DFT results

## scheelite LuO4V, ε_[100] = +0.8%, uniaxial
r2SCAN results
mean electron effective mass: 2.26 electron masses

## Zn2V4O9 (P-1)
r2SCAN+U results
mean electron effective mass: 6.60 electron masses

## Sc11Nb3O24 (P1)
r2SCAN results
mean electron effective mass: 13.00 electron masses

## KTh2V3O12 (C2/c)
r2SCAN results
mean electron effective mass: 15.00 electron masses